DFT results

PBEsol gives EuPdZnAl2 in Fmm2 a conventional cell volume (Z = 4) of 381.1 Å³.